NiAs-type titanium(II) selenide in P6₃/mmc, no. 194 / GGA-PBEsol / volume of the conventional unit cell (4 atoms): 65.91 Å³
TbB₄ (terbium tetraboride) in P4/mbm, no. 127 / MS2 / volume of the conventional unit cell: 200.0 Å³ / number of formula units Z: 4 / volume per atom: 10.00 Å³
Pb₅C₃Ge₂ in P3m1, no. 156 / PET-MAD-S 1.6 (machine-learned potential) / volume of the conventional unit cell (Z = 1): 238.7 Å³
Mg₂SSe in P-4m2, no. 115 / GGA-PBE / volume of the conventional unit cell: 99.61 Å³ / number of formula units Z: 1
Rh₅PdGa₆ in Immm, no. 71 / r²SCAN / volume of the conventional unit cell: 329.0 Å³ / number of formula units Z: 2
Fe₂Pt in I4/mmm, no. 139 / r²SCAN / volume of the conventional unit cell (6 atoms): 80.52 Å³ / volume per atom: 13.42 Å³
RbKCaH₄ in I4mm, no. 107 / GGA-PBEsol / volume of the conventional unit cell (14 atoms): 277.2 Å³
MnIrO₄ in P2/m, no. 10 / r²SCAN+rVV10 (remark: doubtful) / volume of the conventional unit cell (Z = 1): 66.47 Å³ / volume per atom: 11.08 Å³
KNb₈O₁₄ in P2/m, no. 10 / r²SCAN / volume of the conventional unit cell (23 atoms): 307.3 Å³
Mo₅Si₂ in P2, no. 3 / r²SCAN / volume of the conventional unit cell: 1119 Å³ / number of formula units Z: 11 / volume per atom: 14.53 Å³
hcp metallic silver in P6₃/mmc, no. 194 / GGA-PBE / volume of the conventional unit cell (2 atoms): 35.74 Å³
Sr₂AgGa₃ in P-6m2, no. 187 / DFT-LDA / volume of the conventional unit cell: 144.1 Å³ / number of atoms in the cell: 6
RuNiAl₂ in P4mm, no. 99 / TPSS / volume of the conventional unit cell (12 atoms): 152.1 Å³
Sm₃YFe₈P₈ in P4/mmm, no. 123 / GGA-PBE / volume of the conventional unit cell (20 atoms): 286.8 Å³
LaPdZn in Pnma, no. 62 / GGA-PBEsol / volume of the conventional unit cell: 248.8 Å³ / number of atoms in the cell: 12 / volume per atom: 20.73 Å³
La₂GeSiO₇ in Cm, no. 8 / r²SCAN / volume of the conventional unit cell: 335.8 Å³ / number of atoms in the cell: 22 / volume per atom: 15.26 Å³
BiCdS₂Cl in Pnma, no. 62 / r²SCAN+rVV10 / volume of the conventional unit cell (Z = 4): 471.4 Å³
NaGeNO in Pmmn / HSE / volume of the conventional unit cell: 81.32 Å³ / number of atoms in the cell: 8
La3NbSb5 in P63/mcm / GGA-PBE / volume of the conventional unit cell (Z = 2): 503.3 Å³
MgOs₂Si₂ in I4/mmm, no. 139 / r²SCAN+rVV10 / volume of the conventional unit cell (Z = 2): 157.9 Å³ / volume per atom: 15.79 Å³
half-Heusler ScPtSb / r²SCAN / volume of the conventional unit cell (12 atoms): 256.8 Å³
Zr₆MnAu in Cmmm, no. 65 / GGA-PBEsol / volume of the conventional unit cell: 315.6 Å³ / number of formula units Z: 2
AsTe2 in C2/m / r²SCAN / volume of the conventional unit cell: 353.8 Å³ / number of atoms in the cell: 12
NbWS₄ in Pmmn, no. 59 / PBE+D3(BJ) / volume of the conventional unit cell: 216.2 Å³ / number of formula units Z: 2